wurtzite InAs [P63mc] / SCAN+rVV10 / formation energy: -0.29 eV/atom; vs experiment: InAs (F-43m): formation enthalpy = -58.6 kJ/mol (298 K)
Ta2Mo3 [I4/mmm] / DFT-r2SCAN / formation energy: -0.20 eV/atom